Calculated properties

CoSi<sub>2</sub> (space group I4/mcm, no. 140) (under 6 GPa) was studied in r²SCAN, where its N(E) within ~0.2 eV of E<sub>F</sub> equals 0.310 states/eV per atom.